Computed values

At the DFT-r2SCAN level, GeLiPr (P6̄2m) shows a Re ε_r at 633 nm wavelength of 12 and an optical dielectric constant (imaginary part, 633 nm) of 24. At the DFT-r2SCAN level, ScSiSe (P4/nmm) shows a total magnetic moment per atom of 0.00 μB/atom. At the DFT-r2SCAN level, Ca₃Mg₄Sc (P4/mmm) shows a 3d orbital population per Sc atom (occupied states) of 2.1 and an occupied Sc 3d band center relative to the Fermi level of -0.86 eV. At the r²SCAN with HSE06 band edges level, P_{Si} in Bi₂O₉Si₃ (P6₃/m) shows a trap level E_t − E_v (+/0) of 3.94 eV and a trap depth E_c − E_t (+/0) of 1.15 eV. According to r²SCAN+rVV10, C₃₂H₂₄Cl₂Cu₂N₄O₆ (P1̄) has an atomic volume of 10.0 Å3/atom. At the DFT-r2SCAN level, alpha-Cr₂Zr shows a ΔE_f of 0.12 eV/atom. According to r²SCAN+rVV10, C10H17Cl3CuN4O (P-1) has an E above hull of 202 meV/atom, an atomisation energy per atom of 4.36 eV/atom and a crystal density of 1.65 g/cc. At the DFT-r2SCAN level, Ce2CuGa3 (P6/mmm) shows a ΔE_f of -0.58 eV/atom. According to PBEsol+D3(BJ), As₃Cs₂K₂Mg₄Sb (I4mm) (under biaxial strain of +0.75% in the (001) plane) has an atomic volume of 28.4 Å3/atom. At the r²SCAN+rVV10 level, BiBrSbSe (R3̄m) shows a magnitude of the Sb quadrupole coupling constant of 153 MHz, a highest NQR transition frequency for Sb of 45.9 MHz, a Se-site V_zz of -4.14 ×10²¹ V/m², an asymmetry parameter η of the Se EFG tensor of 0.00, a Br-site V_zz of 7.71 ×10²¹ V/m² and an asymmetry parameter η of the Br EFG tensor of 0.00. According to DFT-r2SCAN, Ga₃Ru₂ (I4/mmm) has a crystal density of 9.913 g/cc, a mean NN distance of 2.576 Å, a unit cell dimension a of 3.110 Å, a unit-cell edge length c of 14.24 Å and an average nearest-neighbor distance at the 14-coordinate Ga site of 2.793 Å. According to DFT-r2SCAN, AgHfZn (P4/nmm) has a CIE 1976 lightness of 81, an a* of -2, a CIELAB b* of -4 and a CIELAB chroma C* of 4. According to DFT-r2SCAN, neutral Zn_{As} in As₂Zn (I4₁22) (24 atoms per supercell) has an average outward relaxation of the first-neighbor shell around the defect of 0.182 Å and a maximum host-atom displacement of 0.326 Å. At the r²SCAN+DMFT at 600 K with a fixed double counting level, Co₂Rh (P6₃/mmc) shows a DMFT magnetic-ion character of the band-edge states (lesser of the two edge values, 0 if there is no gap or a broad band defines it) of 0.00 %. According to DFT-r2SCAN, RhSn₂ (I4/mcm) (under biaxial strain of +1% in the (001) plane) has a perpendicular strain ε_⊥ along the (001) normal of -0.719 %. At the r²SCAN + spin-orbit coupling level, electrons in Mg6Se5S (C2/m) shows a S at carrier concentration 1e+18 cm⁻³ and T = 300 K of -442 uV/K, a S at carrier concentration 1e+19 cm⁻³ and T = 300 K of -249 uV/K, a S at carrier concentration 1e+20 cm⁻³ and T = 300 K of -89 uV/K and a S at carrier concentration 1e+21 cm⁻³ and T = 300 K of -22 uV/K.